DFT results

According to r2SCAN, Cu₂ZnSnS₄ in No. 42 has a unit cell volume (Z = 4) of 633.6 Å³. According to LDA, CoTe in P4/nmm has a conventional cell volume of 78.08 Å³ and a number of formula units Z of 2. At the PET-MAD-S 1.6 (machine-learned potential) level, TiMo₃Al₈ in No. 6 shows a cell volume (12 atoms) of 188.9 Å³ and a volume per atom of 15.74 Å³. According to PBEsol, pyrite-type PbO₂ has a unit cell volume of 155.6 Å³ and a number of atoms in the cell of 12. At the PBE level, Li₂TaSbO₆ in No. 148 shows a unit cell volume (hexagonal axes) of 324.1 Å³, a number of formula units Z of 3 and a volume per atom of 10.80 Å³. According to MACE-MPA-0 (machine-learned potential), CoNiCu₂ in No. 99 has a volume of the unit cell (Z = 1) of 45.84 Å³. At the r2SCAN level, Ba₃ScZn₄ in No. 123 shows a conventional cell volume of 231.0 Å³ and a number of formula units Z of 1. At the r2SCAN level, Na₆ScNb₃Si₆O₂₄ in No. 1 shows a cell volume V (Z = 1) of 513.6 Å³. According to r2SCAN, Sc₂AsN in No. 123 has a volume of the conventional unit cell (Z = 1) of 65.12 Å³ and a volume per atom of 16.28 Å³. At the PBEsol level, BaNbP₂O₈ in No. 164 shows a volume of the unit cell (Z = 1) of 174.6 Å³. At the PBE level, InSb-IV in No. 63 shows a unit cell volume (Z = 12) of 717.2 Å³. At the SevenNet-0 (machine-learned potential) level, LaTaO₄ in No. 115 shows a volume of the unit cell of 74.71 Å³ and a number of atoms in the cell of 6. According to r2SCAN, MnIr₅Al₆ in No. 65 has a unit cell volume (Z = 2) of 317.5 Å³. According to PBEsol, InN has a cell volume (4 atoms) of 63.63 Å³. According to PET-OMat-S (machine-learned potential), Mn₅Pt₄Au in No. 123 (remark: not the ground state) has a unit cell volume of 153.0 Å³, a number of atoms in the cell of 10 and a volume per atom of 15.30 Å³. At the PBE level, Sn₂SbTaO₆ in No. 87 shows a cell volume V of 293.2 Å³, a number of atoms in the cell of 20 and a volume per atom of 14.66 Å³.